1. HfO6Ti2 (#5): PBE volume of the conventional unit cell (18 atoms) 387.0 Å³
2. AcPt2Ra (#31): r2SCAN volume of the conventional unit cell (Z = 2) 238.2 Å³, volume per atom 29.77 Å³
3. Pb3Ti2SnO9 (P4mm): PBEsol volume of the conventional unit cell (Z = 1) 193.3 Å³
4. Cu3Si (tricopper silicide) (#59): r2SCAN volume of the conventional unit cell (Z = 2) 93.27 Å³, volume per atom 11.66 Å³